magnesium molybdenum silicide (MgMo₂Si₂) (P4/mbm) by r²SCAN => energy above the convex hull 3 meV/atom, cohesion energy 4.81 eV per atom, density of states at the Fermi energy 0.14 per eV per atom, bare Sommerfeld coefficient 1.65 mJ/(mol K²), ρ 6.24 g/cm3
La₂PdSn₂ intermetallic (C2/m) by r²SCAN => energy above the convex hull 20 meV/atom, cohesion energy 4.64 eV per atom, density of states at the Fermi energy 0.53 per eV per atom, bare Sommerfeld coefficient 6.25 mJ/(mol K²), ρ 7.22 g/cm3, formation enthalpy with spin-orbit coupling -0.941 eV per atom
La₅RhZn₂ intermetallic (Pbam) by r²SCAN => energy above the convex hull 29 meV/atom, cohesion energy 3.88 eV per atom, density of states at the Fermi energy 1.00 per eV per atom, bare Sommerfeld coefficient 18.80 mJ/(mol K²), ρ 6.54 g/cm3
Hf₂PdPt₉ intermetallic (P4/mmm) by r²SCAN => energy above the convex hull 5 meV/atom, cohesion energy 6.45 eV per atom, density of states at the Fermi energy 0.80 per eV per atom, bare Sommerfeld coefficient 22.8 mJ/(mol K²), ρ 19.44 g/cm3, formation enthalpy with spin-orbit coupling -0.768 eV per atom
SrNi2Ge (P63/mmc) by r²SCAN => energy above the convex hull 2 meV/atom, cohesion energy 4.16 eV per atom, density of states at the Fermi energy 0.55 per eV per atom, bare Sommerfeld coefficient 5.20 mJ/(mol K²), ρ 6.06 g/cm3
Sr2Au3Sn4Ge (P-4m2) by r²SCAN => energy above the convex hull 32 meV/atom, cohesion energy 3.58 eV per atom, density of states at the Fermi energy 0.32 per eV per atom, bare Sommerfeld coefficient 7.4 mJ/(mol K²), ρ 8.59 g/cm3, formation enthalpy with spin-orbit coupling -0.514 eV per atom
Ti₇SiN₈ (Fm-3m) by r²SCAN => energy above the convex hull 175 meV/atom, cohesion energy 6.40 eV per atom, density of states at the Fermi energy 0.48 per eV per atom, bare Sommerfeld coefficient 18.1 mJ/(mol K²), ρ 5.32 g/cm3
BaSrAg₁₀ intermetallic (Pmmm) by r²SCAN => energy above the convex hull 0.0 meV/atom, cohesion energy 2.88 eV per atom, density of states at the Fermi energy 0.40 per eV per atom, bare Sommerfeld coefficient 11.3 mJ/(mol K²), ρ 8.15 g/cm3
copper zinc telluride (Cu₃ZnTe₄) (P-43m) by r²SCAN => energy above the convex hull 83 meV/atom, cohesion energy 2.91 eV per atom, density of states at the Fermi energy 0.55 per eV per atom, bare Sommerfeld coefficient 10.32 mJ/(mol K²), ρ 6.62 g/cm3, formation enthalpy with spin-orbit coupling -0.127 eV per atom
YZrCo₂Zn intermetallic (Imm2) by r²SCAN => energy above the convex hull 115 meV/atom, cohesion energy 4.34 eV per atom, density of states at the Fermi energy 0.56 per eV per atom, bare Sommerfeld coefficient 6.55 mJ/(mol K²), ρ 7.09 g/cm3
V₈Ga₄₁ intermetallic (R-3) by r²SCAN => energy above the convex hull 1 meV/atom, cohesion energy 3.31 eV per atom, density of states at the Fermi energy 0.26 per eV per atom, bare Sommerfeld coefficient 30.4 mJ/(mol K²), ρ 6.64 g/cm3; vs experimental value: density 6.49 g/cm³ (single crystal)
ZrCr3 (R-3m) by r²SCAN => energy above the convex hull 230 meV/atom, cohesion energy 3.81 eV per atom, density of states at the Fermi energy 0.54 per eV per atom, bare Sommerfeld coefficient 5.12 mJ/(mol K²), ρ 6.30 g/cm3
Cr2ZrO7 (Pnnm) by r²SCAN+U => energy above the convex hull 119 meV/atom, density of states at the Fermi energy 0.11 per eV per atom, bare Sommerfeld coefficient 2.6 mJ/(mol K²), ρ 2.79 g/cm3
Sc₂Ni intermetallic (C2/m) by r²SCAN => energy above the convex hull 18 meV/atom, cohesion energy 4.56 eV per atom, density of states at the Fermi energy 0.73 per eV per atom, bare Sommerfeld coefficient 5.16 mJ/(mol K²), ρ 4.28 g/cm3; vs experimental value: Sc2Ni (fcc, Fd-3m): Sommerfeld coefficient 14.4 mJ/(mol K²)
LiRu2Ga3 (Cmmm) by r²SCAN => energy above the convex hull 11 meV/atom, cohesion energy 4.17 eV per atom, density of states at the Fermi energy 0.32 per eV per atom, bare Sommerfeld coefficient 4.56 mJ/(mol K²), ρ 8.47 g/cm3
Sc4HfZr3 (C2/m) by r²SCAN => energy above the convex hull 69 meV/atom, cohesion energy 4.89 eV per atom, density of states at the Fermi energy 1.56 per eV per atom, bare Sommerfeld coefficient 29.36 mJ/(mol K²), ρ 5.54 g/cm3, formation enthalpy with spin-orbit coupling 0.052 eV per atom
yttrium palladium cadmium germanide (Y₃PdCd₃Ge₂) (P-62m) by r²SCAN => energy above the convex hull 0.0 meV/atom, cohesion energy 3.82 eV per atom, density of states at the Fermi energy 0.27 per eV per atom, bare Sommerfeld coefficient 5.76 mJ/(mol K²), ρ 7.25 g/cm3
Pr21Fe8C12Bi7 (Fm-3m) by r²SCAN => energy above the convex hull 0.0 meV/atom, density of states at the Fermi energy 0.42 per eV per atom, bare Sommerfeld coefficient 48.0 mJ/(mol K²), ρ 7.53 g/cm3, net non-4f magnetic moment 0.00 μB per formula unit
La3SnGe (Fmmm) by r²SCAN => energy above the convex hull 105 meV/atom, cohesion energy 4.59 eV per atom, density of states at the Fermi energy 0.24 per eV per atom, bare Sommerfeld coefficient 2.90 mJ/(mol K²), ρ 6.68 g/cm3, formation enthalpy with spin-orbit coupling -0.803 eV per atom
gadolinium manganese bromide (GdMnBr) (P-3m1) by r²SCAN+rVV10 => energy above the convex hull 52 meV/atom, cohesion energy 4.05 eV per atom, density of states at the Fermi energy 0.27 per eV per atom, bare Sommerfeld coefficient 1.89 mJ/(mol K²), ρ 6.29 g/cm3
V6RuRh (Cmmm) by r²SCAN => energy above the convex hull 38 meV/atom, cohesion energy 5.29 eV per atom, density of states at the Fermi energy 0.75 per eV per atom, bare Sommerfeld coefficient 14.08 mJ/(mol K²), ρ 8.02 g/cm3
Rh2SnBi (P-6m2) by r²SCAN => energy above the convex hull 17 meV/atom, cohesion energy 4.44 eV per atom, density of states at the Fermi energy 0.45 per eV per atom, bare Sommerfeld coefficient 4.24 mJ/(mol K²), ρ 11.07 g/cm3, formation enthalpy with spin-orbit coupling -0.292 eV per atom
lanthanum iron palladium antimonide (LaFePdSb₂) (P2₁/m) by r²SCAN => energy above the convex hull 131 meV/atom, cohesion energy 4.22 eV per atom, density of states at the Fermi energy 0.39 per eV per atom, bare Sommerfeld coefficient 4.65 mJ/(mol K²), ρ 8.11 g/cm3, formation enthalpy with spin-orbit coupling -0.662 eV per atom
actinium rhodium silicide (AcRh₂Si) (Cmcm) by r²SCAN => energy above the convex hull 0.0 meV/atom, cohesion energy 5.77 eV per atom, density of states at the Fermi energy 0.43 per eV per atom, bare Sommerfeld coefficient 4.08 mJ/(mol K²), ρ 9.67 g/cm3, formation enthalpy with spin-orbit coupling -1.011 eV per atom
Ti5NbPt6 (Cmmm) by r²SCAN => energy above the convex hull 29 meV/atom, cohesion energy 6.26 eV per atom, density of states at the Fermi energy 0.68 per eV per atom, bare Sommerfeld coefficient 19.3 mJ/(mol K²), ρ 13.44 g/cm3, formation enthalpy with spin-orbit coupling -0.919 eV per atom
SrAgZnGe2 (I-4m2) by r²SCAN => energy above the convex hull 0.0 meV/atom, cohesion energy 3.18 eV per atom, density of states at the Fermi energy 0.21 per eV per atom, bare Sommerfeld coefficient 2.55 mJ/(mol K²), ρ 6.47 g/cm3
Ta₆Al₇ intermetallic (R-3m) by r²SCAN => energy above the convex hull 27 meV/atom, cohesion energy 5.91 eV per atom, density of states at the Fermi energy 0.65 per eV per atom, bare Sommerfeld coefficient 19.8 mJ/(mol K²), ρ 10.14 g/cm3, formation enthalpy with spin-orbit coupling -0.313 eV per atom
LaPdSn5 (P4/mmm) by r²SCAN => energy above the convex hull 115 meV/atom, cohesion energy 3.86 eV per atom, density of states at the Fermi energy 0.53 per eV per atom, bare Sommerfeld coefficient 8.68 mJ/(mol K²), ρ 7.74 g/cm3, formation enthalpy with spin-orbit coupling -0.384 eV per atom
VMoRh intermetallic (P4/nmm) by r²SCAN => energy above the convex hull 48 meV/atom, cohesion energy 5.49 eV per atom, density of states at the Fermi energy 0.54 per eV per atom, bare Sommerfeld coefficient 3.81 mJ/(mol K²), ρ 9.64 g/cm3
palladium arsenide (Pd₃As) (I-4) by r²SCAN => energy above the convex hull 0.0 meV/atom, cohesion energy 4.16 eV per atom, density of states at the Fermi energy 0.38 per eV per atom, bare Sommerfeld coefficient 3.60 mJ/(mol K²), ρ 10.69 g/cm3; vs experimental value: density 10.88 g/cm³ (Fe3P type)
lutetium niobium boride (LuNbB₄) (P6/mmm) by r²SCAN => energy above the convex hull 0.0 meV/atom, cohesion energy 6.79 eV per atom, density of states at the Fermi energy 0.15 per eV per atom, bare Sommerfeld coefficient 2.22 mJ/(mol K²), ρ 8.63 g/cm3
Ba₅Mg intermetallic (Cmmm) by r²SCAN => energy above the convex hull 42 meV/atom, cohesion energy 1.96 eV per atom, density of states at the Fermi energy 0.84 per eV per atom, bare Sommerfeld coefficient 11.94 mJ/(mol K²), ρ 3.50 g/cm3